First-principles data

1. Ge0.22Sb0.22Se0.56 glass: r2SCAN+rVV10 (remark: a learned potential made the glass) phonon entropy at room temperature 5.11 k_B per atom, zero-point energy 24.6 meV atom⁻¹